First-principles data

- AgCa [Cmcm, orthorhombic]: r2SCAN, from the optical spectrum plasma frequency of the conduction electrons 5.07 eV